DFT results

At the PET-OMAD-S (machine-learned potential) level, PbGeSi4 (Imm2, #44) shows a lowest optical phonon at the zone centre (negative if imaginary) of 54.94 cm⁻¹, a mean linear thermal expansion coefficient at 300 K of 3.797 10⁻⁶/K, a mean Grüneisen parameter at 300 K of 0.495, a heat capacity at constant pressure at 300 K of 130.56 J/(mol K) and an entropy at 298.15 K of 172.32 J/(mol K).
According to PBEsol, hcp gold (Au) has a lowest optical phonon at the zone centre (negative if imaginary) of 39.68 cm⁻¹, a mean linear thermal expansion coefficient at 300 K of 14.84 10⁻⁶/K, a mean Grüneisen parameter at 300 K of 3.194, a heat capacity at constant pressure at 300 K of 25.78 J/(mol K) and an entropy at 298.15 K of 48.28 J/(mol K). In experiments on Au (Fm-3m), the linear thermal expansion coefficient is 14.2 10⁻⁶/K (annealed) and the Grüneisen parameter is 3.05. In experiments on Au (fcc, Fm-3m), the standard entropy is 47.4 J/(mol K) (298.15 K). In experiments on Au (phase not stated), the heat capacity is 25.4 J/(mol K) (293 K, listed as c_v).
At the r2SCAN level, SnSi9 (Imm2) shows a lowest optical phonon at the zone centre (negative if imaginary) of 82.35 cm⁻¹, a mean linear thermal expansion coefficient at 300 K of 2.796 10⁻⁶/K, a mean Grüneisen parameter at 300 K of 0.474, a heat capacity at constant pressure at 300 K of 203.3 J/(mol K) and an entropy at 298.15 K of 212.3 J/(mol K).
According to r2SCAN, BiAuCaSr (F-43m, #216) has a lowest optical phonon at the zone centre (negative if imaginary) of 38.06 cm⁻¹, a mean linear thermal expansion coefficient at 300 K of 24.00 10⁻⁶/K, a mean Grüneisen parameter at 300 K of 2.194, a heat capacity at constant pressure at 300 K of 102.64 J/(mol K) and an entropy at 298.15 K of 206.08 J/(mol K).
According to PET-OMAD-S (machine-learned potential), Al2CuRh (P4/mmm, #123) has a lowest optical phonon at the zone centre (negative if imaginary) of 133.0 cm⁻¹, a mean linear thermal expansion coefficient at 300 K of 14.51 10⁻⁶/K, a mean Grüneisen parameter at 300 K of 2.302, a heat capacity at constant pressure at 300 K of 93.28 J/(mol K) and an entropy at 298.15 K of 114.56 J/(mol K).
According to r2SCAN, NbSn2ScO6 (Amm2, #38) has a lowest optical phonon at the zone centre (negative if imaginary) of 67.86 cm⁻¹, a mean linear thermal expansion coefficient at 300 K of 5.599 10⁻⁶/K, a mean Grüneisen parameter at 300 K of 0.651, a heat capacity at constant pressure at 300 K of 202.0 J/(mol K) and an entropy at 298.15 K of 233.1 J/(mol K).
According to r2SCAN, In2SnS (I-42d) has a lowest optical phonon at the zone centre (negative if imaginary) of 42.52 cm⁻¹, a mean linear thermal expansion coefficient at 300 K of 7.359 10⁻⁶/K, a mean Grüneisen parameter at 300 K of 0.746, a heat capacity at constant pressure at 300 K of 96.00 J/(mol K) and an entropy at 298.15 K of 166.00 J/(mol K).
According to PET-OMAD-S (machine-learned potential), Al5GaN5P (R3, #146) has a lowest optical phonon at the zone centre (negative if imaginary) of 168.9 cm⁻¹, a mean linear thermal expansion coefficient at 300 K of 3.623 10⁻⁶/K, a mean Grüneisen parameter at 300 K of 0.738, a heat capacity at constant pressure at 300 K of 205.9 J/(mol K) and an entropy at 298.15 K of 163.6 J/(mol K).
At the PET-OMAD-S (machine-learned potential) level, InPd2Pt (P4/mmm, #123) shows a lowest optical phonon at the zone centre (negative if imaginary) of 106.8 cm⁻¹, a mean linear thermal expansion coefficient at 300 K of 12.52 10⁻⁶/K, a mean Grüneisen parameter at 300 K of 2.448, a heat capacity at constant pressure at 300 K of 99.20 J/(mol K) and an entropy at 298.15 K of 158.08 J/(mol K).
At the PET-OMAD-S (machine-learned potential) level, In2GaAl2N5 (I-4m2) shows a lowest optical phonon at the zone centre (negative if imaginary) of 85.50 cm⁻¹, a mean linear thermal expansion coefficient at 300 K of 3.615 10⁻⁶/K, a mean Grüneisen parameter at 300 K of 0.758, a heat capacity at constant pressure at 300 K of 178.4 J/(mol K) and an entropy at 298.15 K of 175.3 J/(mol K).
According to PBEsol, InVO4 (Cmcm) has a lowest optical phonon at the zone centre (negative if imaginary) of 101.9 cm⁻¹, a mean linear thermal expansion coefficient at 300 K of 4.821 10⁻⁶/K, a mean Grüneisen parameter at 300 K of 0.480, a heat capacity at constant pressure at 300 K of 111.36 J/(mol K) and an entropy at 298.15 K of 117.96 J/(mol K).
According to PET-OMAD-S (machine-learned potential), AgPbSb (F-43m) has a lowest optical phonon at the zone centre (negative if imaginary) of 67.03 cm⁻¹, a mean linear thermal expansion coefficient at 300 K of 10.77 10⁻⁶/K, a mean Grüneisen parameter at 300 K of 1.178, a heat capacity at constant pressure at 300 K of 74.73 J/(mol K) and an entropy at 298.15 K of 163.17 J/(mol K).